DFT results

Formula; Space group; System; Method; Result
Ag4Zn2InGa; Cmmm; uniaxial [001] strain of +1.5%, laterally clamped; PET-MAD-S 1.6 (machine-learned potential); lowest Γ-point phonon frequency excluding acoustic modes (imaginary reported as negative) 41.38 cm⁻¹
Ni5GeAs2; Immm; -; PET-OMat-S (machine-learned potential); lowest Γ-point phonon frequency excluding acoustic modes (imaginary reported as negative) 82.76 cm⁻¹
ScIn2GaN4; C2/m; -; DFT-PBEsol; lowest Γ-point phonon frequency excluding acoustic modes (imaginary reported as negative) 95.42 cm⁻¹
RuPSe; P2_1/c; -; DFT-PBEsol; "lowest Γ-point phonon frequency excluding acoustic modes (imaginary reported as negative) 133.3 cm⁻¹; mean κ_lat (T = 300 K) 31.11 W m-1 K-1; mean phonon thermal conductivity κ_ph at 300 K, excluding phonon-isotope scattering 33.79 W m-1 K-1"
CuAu; Pmma; -; PET-OMAD-S (machine-learned potential); lowest Γ-point phonon frequency excluding acoustic modes (imaginary reported as negative) 49.31 cm⁻¹
L12 TaIr3; Pm-3m; P = 2 GPa; HSE12; lowest Γ-point phonon frequency excluding acoustic modes (imaginary reported as negative) 132.0 cm⁻¹
Sr6S5Se; C2/m; +2.25% biaxial strain in (001), no Poisson relaxation; DFT-HSE06; lowest Γ-point phonon frequency excluding acoustic modes (imaginary reported as negative) 88.25 cm⁻¹
FrYO2; P63/mmc; -; r2SCAN+D3(BJ)-ATM; "lowest Γ-point phonon frequency excluding acoustic modes (imaginary reported as negative) 34.24 cm⁻¹; orientationally averaged electronic relative permittivity ε_r,∞ 4.040; static refractive index n(0) averaged over directions 2.010; refractive index difference n_e − n_o -0.064"